Calculated properties

DFT-r2SCAN run on O₅Sb₅Tb₉ (space group P4/n, no. 85) (remark: 4f levels left out) finished: energy above hull = 0.0 meV/atom, states at Fermi level = 0.23 per eV per atom, unenhanced Sommerfeld coefficient = 10.3 mJ/(mol K²), density = 8.11 g/cm³, formation energy with spin-orbit coupling = -2.458 eV/atom
r²SCAN+rVV10 run on Ge₀.₂₁P₀.₀₆Se₀.₆₅S₀.₀₈ glass (remark: a learned potential made the glass) finished: vibrational entropy at 300 K = 4.67 k_B per atom, zero-point energy = 31.0 meV/atom
r²SCAN+rVV10 run on YAsS3 (space group Ama2) finished: isochoric heat capacity (50 K) = 36.0 J/(mol K), isochoric heat capacity (100 K) = 70.5 J/(mol K), isochoric heat capacity (200 K) = 103.0 J/(mol K), isochoric heat capacity (298 K) = 113.5 J/(mol K), isochoric heat capacity (600 K) = 122.0 J/(mol K), isochoric heat capacity (1000 K) = 123.5 J/(mol K)
r²SCAN+rVV10 run on Cs2AgAuCl6 (space group I4/mmm) finished: vibrational entropy (50 K) = 92 J/(mol K), vibrational entropy (100 K) = 202 J/(mol K), vibrational entropy (200 K) = 348 J/(mol K), vibrational entropy (298 K) = 442 J/(mol K), vibrational entropy (600 K) = 612 J/(mol K), vibrational entropy (1000 K) = 739 J/(mol K)
PBEsol+DMFT at 600 K with a fixed double counting run on Al₂₀Co₃Fe₅ (space group Amm2, no. 38), double counting: fixed, bands: pbesol, kelvin: 600 finished: magnetic ions' share of the states at the poorer edge of the gap by DMFT, taken as 0 if there is no gap or a wide band sets it = 0.00 %, electronic heat capacity coefficient by DMFT = 76 mJ/(mol K²)
DFT-r2SCAN run on Ce₅N₆U (space group C2/m, no. 12) finished: energy above hull = 0.0 meV/atom, cohesive energy = 6.20 eV/atom, states at Fermi level = 0.49 per eV per atom, unenhanced Sommerfeld coefficient = 13.8 mJ/(mol K²), density = 8.81 g/cm³, formation energy with spin-orbit coupling = -1.709 eV/atom
DFT-r2SCAN run on NbRh₅Y₂Zn₂ (space group P4/mbm, no. 127) finished: energy above hull = 37 meV/atom, cohesive energy = 5.15 eV/atom, states at Fermi level = 0.36 per eV per atom, unenhanced Sommerfeld coefficient = 8.6 mJ/(mol K²), density = 9.11 g/cm³
r²SCAN+rVV10 run on Al₀.₄Sn₀.₄In₀.₂O₁.₇ glass (remark: a learned potential made the glass) finished: vibrational entropy at 300 K = 2.12 k_B per atom, zero-point energy = 75.6 meV/atom
DFT-r2SCAN run on As₂Mg₂Pu (space group P3̄m1, no. 164) finished: energy above hull = 0.0 meV/atom, cohesive energy = 3.48 eV/atom, states at Fermi level = 0.38 per eV per atom, unenhanced Sommerfeld coefficient = 4.50 mJ/(mol K²), density = 6.35 g/cm³, formation energy with spin-orbit coupling = -0.975 eV/atom
r²SCAN+rVV10 run on In3Te4 (space group R-3m) finished: electrons part of heat capacity = 0.7 J/(mol K)
DFT-r2SCAN run on SrAu9Zn3 (space group C2/m) finished: energy above hull = 0.0 meV/atom, cohesive energy = 3.18 eV/atom, states at Fermi level = 0.29 per eV per atom, unenhanced Sommerfeld coefficient = 8.8 mJ/(mol K²), density = 14.46 g/cm³, formation energy with spin-orbit coupling = -0.338 eV/atom
r²SCAN+U run on CaNiO₆Ru (space group C2, no. 5) finished: vibrational entropy (50 K) = 9.9 J/(mol K), vibrational entropy (100 K) = 38.7 J/(mol K), vibrational entropy (200 K) = 103.5 J/(mol K), vibrational entropy (298 K) = 162.9 J/(mol K), vibrational entropy (600 K) = 296.1 J/(mol K), vibrational entropy (1000 K) = 405.0 J/(mol K)
DFT-r2SCAN run on AsFeNi₆ (space group P4/mmm, no. 123) finished: energy above hull = 40 meV/atom, cohesive energy = 4.55 eV/atom, states at Fermi level = 0.77 per eV per atom, unenhanced Sommerfeld coefficient = 14.48 mJ/(mol K²), density = 9.05 g/cm³
r²SCAN+U run on Ca2TaWO6 (space group P21/c) finished: vibrational entropy (50 K) = 11 J/(mol K), vibrational entropy (100 K) = 49 J/(mol K), vibrational entropy (200 K) = 135 J/(mol K), vibrational entropy (298 K) = 206 J/(mol K), vibrational entropy (600 K) = 359 J/(mol K), vibrational entropy (1000 K) = 481 J/(mol K)
PBEsol+DMFT run on RbRuS2 (space group C2/c), at 1.5 GPa finished: electronic heat capacity coefficient γ = 5.596 mJ/(mol K²)
r²SCAN+rVV10 run on SiAlOxNy glass (Si:Al = 75:25, O:N = 53:47) (remark: a learned potential made the glass) finished: vibrational entropy at 300 K = 1.42 k_B per atom, zero-point energy = 105 meV/atom
DFT-r2SCAN run on AmLaS₃ (space group Pnma, no. 62) finished: energy above hull = 15 meV/atom, cohesive energy = 5.27 eV/atom, states at Fermi level = 0.44 per eV per atom, unenhanced Sommerfeld coefficient = 5.25 mJ/(mol K²), density = 6.60 g/cm³, formation energy with spin-orbit coupling = -2.284 eV/atom
DFT-r2SCAN run on non-crystalline Hf–Cu (70 at.% Hf and 30 at.% Cu) (remark: a learned potential made the glass) finished: vibrational entropy at 300 K = 5.09 k_B per atom, zero-point energy = 22.0 meV/atom
DFT-r2SCAN run on Co3Sn2 with Fe on 1 of 12 Co sites finished: volume change on forming from the elements = -11.6 %, heat of formation = 0.0216 eV/atom, energy above competing phases = 0.055 eV/atom
DFT-r2SCAN run on AuBa₄Sr₂ (space group C2/m, no. 12) finished: energy above hull = 0.0 meV/atom, cohesive energy = 2.43 eV/atom, states at Fermi level = 0.65 per eV per atom, unenhanced Sommerfeld coefficient = 10.78 mJ/(mol K²), density = 3.86 g/cm³, formation energy with spin-orbit coupling = -0.267 eV/atom
DFT-r2SCAN run on Ti5IrZn2 (space group I4/mmm) finished: energy above hull = 40 meV/atom, cohesive energy = 4.58 eV/atom, states at Fermi level = 0.62 per eV per atom, unenhanced Sommerfeld coefficient = 11.60 mJ/(mol K²), density = 7.53 g/cm³, formation energy with spin-orbit coupling = -0.401 eV/atom
DFT-r2SCAN run on AgAlSrZn₂ (space group Imm2, no. 44) finished: energy above hull = 50 meV/atom, cohesive energy = 2.48 eV/atom, states at Fermi level = 0.49 per eV per atom, unenhanced Sommerfeld coefficient = 5.80 mJ/(mol K²), density = 5.56 g/cm³
DFT-r2SCAN run on Cu₂GaSSe₂ (space group Cc, no. 9) finished: energy above hull = 7 meV/atom, cohesive energy = 3.60 eV/atom, states at Fermi level = 0.49 per eV per atom, unenhanced Sommerfeld coefficient = 7.02 mJ/(mol K²), density = 5.31 g/cm³
DFT-PBEsol run on FeSi-type RhSi finished: lowest optical phonon at the zone centre (negative if imaginary) = 116.7 cm⁻¹, mean linear thermal expansion coefficient at 300 K = 8.772 10⁻⁶/K, mean Grüneisen parameter at 300 K = 2.270, heat capacity at constant pressure at 300 K = 45.00 J/(mol K), entropy at 298.15 K = 50.20 J/(mol K)